formula & symmetry & theory & unit cell volume [Å³] & number of formula units Z \\
\hline
La$_{8}$P$_{8}$Se$_{7}$S & Pm & PBEsol & 569.7 & 1 \\